Simulation summary

WMoSi$_{4}$C$_{6}$ [P3m1] / PBEsol+DMFT / electronic heat capacity coefficient γ: 6.86 mJ/(mol K²)
Ta$_{2}$Mo$_{2}$S$_{7}$Se [P3m1] / PBEsol+DMFT / electronic heat capacity coefficient γ: 15.10 mJ/(mol K²)
HfVPtS6 [P3m1], on the lattice of HfNbPtS6 / PBEsol+DMFT / electronic heat capacity coefficient γ: 39.996 mJ/(mol K²)
MoMn2Al [P4/mmm], (110) surface, 4.2 Å film / PBEsol+DMFT / electronic heat capacity coefficient γ: 54.20 mJ/(mol K²)
VGe$_{2}$ [I4/mmm] / PBEsol+DMFT / electronic heat capacity coefficient γ: 3.648 mJ/(mol K²)
Ni4Mg3In5 [P-43m], on the lattice of Pt4Mg3In5 / PBEsol+DMFT / electronic heat capacity coefficient γ: 26.83 mJ/(mol K²)
Mo$_{3}$Ru$_{3}$Co$_{2}$ [Pmm2] / PBEsol+DMFT / electronic heat capacity coefficient γ: 32.696 mJ/(mol K²)
TiTaCo4Ag2 [P-4m2] / PBEsol+DMFT / electronic heat capacity coefficient γ: 26.128 mJ/(mol K²)
Cr$_{3}$Cu [Pm$\bar{3}$n] / PBEsol+DMFT / electronic heat capacity coefficient γ: 13.024 mJ/(mol K²)
Zr$_{3}$Mo$_{2}$ [R$\bar{3}$m] / PBEsol+DMFT / electronic heat capacity coefficient γ: 13.145 mJ/(mol K²)
Zr$_{2}$CoNi [P2$_{1}$/m], at 8 GPa / PBEsol+DMFT / electronic heat capacity coefficient γ: 8.948 mJ/(mol K²)
SnCu$_{2}$SeS$_{2}$ [C2/m] / PBEsol+DMFT / electronic heat capacity coefficient γ: 8.166 mJ/(mol K²)
Nb3VN5 [Cm] / PBEsol+DMFT / electronic heat capacity coefficient γ: 12.024 mJ/(mol K²)
CuWS$_{4}$ [P2/c] / PBEsol+DMFT / electronic heat capacity coefficient γ: 7.902 mJ/(mol K²)
TiV$_{2}$MoSi$_{2}$ [Pm] / PBEsol+DMFT / electronic heat capacity coefficient γ: 12.288 mJ/(mol K²)
AgCo$_{4}$Ni$_{3}$ [P3m1], -0.75% biaxial strain in the (0001) plane / PBEsol+DMFT / electronic heat capacity coefficient γ: 89.28 mJ/(mol K²)
TiNb$_{2}$Pt$_{4}$Al [R$\bar{3}$m], on the lattice of TiNb2Ru4Al / PBEsol+DMFT / electronic heat capacity coefficient γ: 21.232 mJ/(mol K²)
InNiGe [F$\bar{4}$3m] / PBEsol+DMFT / electronic heat capacity coefficient γ: 2.418 mJ/(mol K²)
Hf3TiP4 [P3m1] / PBEsol+DMFT / electronic heat capacity coefficient γ: 5.560 mJ/(mol K²)
CaNiSiGe$_{2}$ [I4mm], on the lattice of CaPtSiGe2 / PBEsol+DMFT / electronic heat capacity coefficient γ: 5.000 mJ/(mol K²)
Pd$_{5}$Ni$_{2}$Sb [I4/mmm] / PBEsol+DMFT / electronic heat capacity coefficient γ: 109.52 mJ/(mol K²)
FeCuSi [P6$_{3}$/mmc] / PBEsol+DMFT (remark: not the ground state) / electronic heat capacity coefficient γ: 13.593 mJ/(mol K²)
TiCo2Pt [P4/mmm], -2.25% biaxial strain in the (001) plane, other dimensions held / PBEsol+DMFT / electronic heat capacity coefficient γ: 13.992 mJ/(mol K²)
InVSe2 [P-6m2], +1.5% shear strain between [0001] and [1-100] / PBEsol+DMFT / electronic heat capacity coefficient γ: 5.856 mJ/(mol K²)